{"formula": "amorphous Sn28Ga27In27Zn18 oxide", "xc": "r2SCAN+rVV10", "remark": "a learned potential made the glass; this method failed its lab check; its conductivities tend to be low", "AF thermal conductivity at 100 K [W/mK]": 0.437, "AF thermal conductivity at 150 K [W/mK]": 0.576, "AF thermal conductivity at 200 K [W/mK]": 0.671, "AF thermal conductivity at 250 K [W/mK]": 0.738, "AF thermal conductivity at 400 K [W/mK]": 0.841, "AF thermal conductivity at 500 K [W/mK]": 0.872}
{"formula": "amorphous SiC1.273 (2.537 g/cc)", "xc": "r2SCAN+rVV10", "remark": "a learned potential made the glass; the glass is under strong stress; this method failed its lab check; its conductivities tend to be low", "AF thermal conductivity at 600 K [W/mK]": 1.42}